Simulation summary

Q: What does r2SCAN give for LaAg2SnGe (space group I4mm)?
A: The electrical resistivity at 300 K is 20.5 uOhm cm.